First-principles data

amorphous SiO2/HfO2 stack with an oxide layer whose cations are 50% phosphorus and 50% scandium
functional: DFT-r2SCAN
remark: a learned potential made the glass
Vth change: -0.244 V
extra thickness: 3.01 Å
energy per cation with respect to the bulk crystalline oxide: -0.423 eV